First-principles data

compound	symmetry	system	theory	result
tetragonal As$_{4}$AuPt$_{3}$Sr$_{2}$	P$\bar{4}$m2, No. 115	-	r2SCAN	5d orbital population per Pt atom (occupied states) 9.0; barycentre of the filled part of the Pt 5d band referenced to the Fermi energy -3.55 eV; 5d orbital population per Au atom (occupied states) 9.7; barycentre of the filled part of the Au 5d band referenced to the Fermi energy -4.82 eV; 4s orbital population per As atom (occupied states) 1.8; barycentre of the filled part of the As 4s band referenced to the Fermi energy -11.41 eV
(100)-oriented monoclinic Br$_{4}$K$_{2}$Sn surface	C2/m, No. 12	6.2 Å thick film	HSEsol	E$_{vac}$ − E$_{CBM}$ 2.11 eV